DFT (r2SCAN) predicts that MgNb3O8 [Cm] has a largest local spin moment inside an integration sphere of 0.17 Bohr magnetons.